Calculated properties

Crystal; Symmetry; System; Theory; Remark; Result
Cs2P3; Fmmm; (111) surface; the study of adsorption in HSE06+D4 (starting from r2SCAN+rVV10's structures); -; CO adsorption energy (HSE06+D4) -0.24 eV
amorphous SrTiO3; -; interstitial O, mean over sites; DFT-HSE06; "this method missed its lab check; a learned potential made the glass; only 3 of 6 sites gave a value; often inside a band"; "E_vert(0→+1) referenced to the valence band maximum -0.19 eV; vertical charge transition level below the CBM, charge 0 to +1 5.05 eV"
Ba₂GeO₂Te₂; P2₁/m; -; r2SCAN+rVV10; -; incompressibility 40 GPa
La₂MnNiO₆(010); P2₁/c; 5.4 Å slab; DFT-HSE06; -; total magnetic moment per atom 0.5 μB per atom